First-principles data

r2SCAN0 predicts that Cs2Ge4O9 (P212121, no. 19) has a volume of 16.6 Å³ per atom.
r²SCAN gives SrMg2P2O8 (P-3, no. 147) a lattice thermal conductivity in its best direction at 300 K by the Boltzmann equation in r2SCAN of 1.95 W/(m K).